formula, space group, system, method, remark, result
C3 O1 Y8, "R-3m, #166", -, r2SCAN+rVV10, -, bulk modulus B0 74 GPa
perovskite SmTiO3, -, -, r2SCAN+U, -, elastic modulus c44 77.0 GPa; elastic modulus c55 76.1 GPa; elastic modulus c66 92.5 GPa
Ti(0001)/monolayer InSe, -, -, r2SCAN+rVV10 with HSE06 band edges, "the sheet didn't stay whole; this method failed a lab check: a barrier's change between two contacts, against spectra", n-type Schottky barrier 1.032 eV; p-type Schottky barrier 1.38 eV
CsLuTe2, P63/mmc, -, HSE06 hybrid DFT, -, computed bandgap 1.98 eV
disodium sulfide, "P6_3/mmc, #194", -, HSE06 hybrid DFT, -, computed bandgap 2.75 eV
Hf1 Ir1 Mg1 Rh1, "F-43m, #216", -, r2SCAN meta-GGA, -, perceptual lightness L* 75; CIELAB a* 0.00; yellowness (b*) 13; colour coordinate C* (CIELAB) 13
half-Heusler yttrium palladium bismuthide, -, "vacant Bi site, growth conditions giving the lowest defect formation energy", r2SCAN with HSE06 band edges, -, formation energy with the Fermi level at midgap 2.96 eV
V2O3, P-1, -, r2SCAN+U, -, elastic modulus c24 35.2 GPa; elastic modulus c25 8.3 GPa; elastic modulus c26 -4.7 GPa; elastic modulus c34 -22.1 GPa; elastic modulus c35 15.2 GPa; elastic modulus c36 8.3 GPa
Al2 Pd8 Ta1, "Immm, #71", -, r2SCAN meta-GGA, -, ρλ product along the least favorable axis 26.0 ×10⁻¹⁶ Ω m²
Sc12Ni6Zn, Im-3, -, r2SCAN meta-GGA, -, Sc atomic magnetic moment μ(Sc) 0.07 μB; Ni atomic magnetic moment μ(Ni) 0.05 μB
Cs5 Fe3 O6, "P2_12_12_1, #19", -, r2SCAN+U, -, saturation magnetic polarisation Js 0.11 T
C1 K1 N5 O1, "P2_1/c, #14", -, r2SCAN shifted to the HSE06 gap, -, refractive index extrapolated to infinite wavelength 2.00; high-frequency dielectric constant ε∞ 4.00; refractive index n (λ = 589 nm) 2.52; birefringence Δn at long wavelengths 0.937; optical anisotropy Δn (589 nm) 1.876; photon energy at which the direct absorption coefficient reaches 1 μm⁻¹ 2.41 eV
Ir3 Ti4 W1, "I4/mmm, #139", -, r2SCAN meta-GGA, -, N(EF) 0.49 per eV per atom
GaSe, C2/m, at 600 K, r2SCAN+rVV10, -, a-axis lattice thermal conductivity of a single 100 nm grain 0.89 W/m-K; lattice thermal conductivity along the b axis within a single 100 nm grain 5.0 W/m-K; κL along c in a single 100 nm grain 1.2 W/m-K
P-3m1 HfS2(0001) on Pn-3m Cu2O(111), -, -, r2SCAN+rVV10 with HSE06 band edges, -, valence band discontinuity ΔEv (positive if higher in HfS2) -0.292 eV; conduction band discontinuity ΔEc (positive if higher in HfS2) -0.398 eV
Ba1 P3, "C2/m, #12", "Si atom occupying a P lattice site, 4i position, fractional coordinates 0.41, 0, 0.02", r2SCAN+rVV10 with HSE06 band edges, -, "E_ZPL (hole capture, initial charge -1) 0.61 eV; dFC (hole capture, initial charge state -1) 0.25 eV; classical barrier ΔEb for non-radiative hole capture in the -1 charge state 0.13 eV; emission peak energy for radiative hole capture in charge state -1 0.36 eV"